First-principles data

At the GGA-PBEsol level, orthorhombic B2FeMn in Pmc21 shows a volume of the conventional unit cell of 63.97 Å³ and a number of atoms in the cell of 8.
According to r²SCAN+D3(BJ), hexagonal MoNbS2Se2 in P-6m2 has a cell volume (6 atoms) of 119.5 Å³.
According to GGA-PBE, orthorhombic NiSiTi in Pnma has a unit cell volume of 158.6 Å³, a number of formula units Z of 4 and a volume per atom of 13.22 Å³.
According to r²SCAN, YMgRhIn3 in Pmma has a unit cell volume of 259.8 Å³ and a number of atoms in the cell of 12.
According to GGA-PBEsol, hexagonal AlTi in P-6m2 has a unit cell volume (Z = 1) of 32.38 Å³.
At the rev-vdW-DF2 level, layered LiO2Ti shows a unit cell volume (hexagonal axes, Z = 3) of 108.7 Å³.
At the GGA-PBEsol level, rhombohedral Rh6Ta7 in R-3m shows a unit cell volume (hexagonal axes) of 616.3 Å³ and a number of formula units Z of 3.
At the r²SCAN level, tetragonal NiPt3 in P4/mmm shows a volume of the unit cell of 57.04 Å³, a number of atoms in the cell of 4 and a volume per atom of 14.26 Å³.
At the DFT-LDA level, tetragonal PdPtRh8 in P4/m shows a unit-cell volume of 135.2 Å³ and a number of atoms in the cell of 10.
At the r²SCAN level, triclinic Ca10InNb5O24 in P1 shows a volume of the conventional unit cell (Z = 1) of 509.2 Å³.
According to GGA-PBE, cubic AsTe in Fm-3m has a unit-cell volume (8 atoms) of 209.4 Å³ and a volume per atom of 26.18 Å³.
According to r²SCAN+rVV10, Cd2InAlSb2Te2 in C2 has a unit cell volume (16 atoms) of 531.8 Å³.